{"formula": "chalcopyrite MgGeSb2", "xc": "HSE06 + SOC", "σ_aa/τ at zero doping and T = 600 K [×10¹⁸ per Ω m s]": 0.00074, "σ_aa/τ at zero doping and T = 900 K [×10¹⁸ per Ω m s]": 0.029, "intrinsic electrical conductivity in the c direction divided by the relaxation time at 600 K [×10¹⁸ per Ω m s]": 0.00084, "intrinsic electrical conductivity in the c direction divided by the relaxation time at 900 K [×10¹⁸ per Ω m s]": 0.031}
{"formula": "SiAsSe3", "sg": "R-3", "xc": "r2SCAN + SOC", "relaxation-time-normalized electrical conductivity of the undoped crystal at 900 K [×10¹⁸ per Ω m s]": 0.0029}
{"formula": "As2TeSe2", "sg": "R3m", "xc": "r2SCAN + SOC", "remark": "The undoped crystal's own electrons and holes change the coefficient by 10 μV/K or more up to 10¹⁸ per cm³ at 600 K and up to 10¹⁹ at 900 K, and the second set's often at heavier doping and lower temperature too. Those values, of which some even have their sign reversed, hang on the gap, and on giving electrons and holes the same relaxation time. r2SCAN usually makes a gap too narrow. HSE06 gives these bands a gap of 0.69 eV", "σ_aa/τ at zero doping and T = 300 K [×10¹⁸ per Ω m s]": 0.00018, "σ_aa/τ at zero doping and T = 600 K [×10¹⁸ per Ω m s]": 0.087, "σ_aa/τ at zero doping and T = 900 K [×10¹⁸ per Ω m s]": 0.94, "intrinsic electrical conductivity in the c direction divided by the relaxation time at 300 K [×10¹⁸ per Ω m s]": 9.3e-05, "intrinsic electrical conductivity in the c direction divided by the relaxation time at 600 K [×10¹⁸ per Ω m s]": 0.039, "intrinsic electrical conductivity in the c direction divided by the relaxation time at 900 K [×10¹⁸ per Ω m s]": 0.40}
{"formula": "TmMgSn", "sg": "I4/mmm", "xc": "HSE06", "σ_aa/τ at zero doping and T = 300 K [×10¹⁸ per Ω m s]": 280, "σ_aa/τ at zero doping and T = 600 K [×10¹⁸ per Ω m s]": 290, "σ_aa/τ at zero doping and T = 900 K [×10¹⁸ per Ω m s]": 290, "intrinsic electrical conductivity in the c direction divided by the relaxation time at 300 K [×10¹⁸ per Ω m s]": 110, "intrinsic electrical conductivity in the c direction divided by the relaxation time at 600 K [×10¹⁸ per Ω m s]": 110, "intrinsic electrical conductivity in the c direction divided by the relaxation time at 900 K [×10¹⁸ per Ω m s]": 110}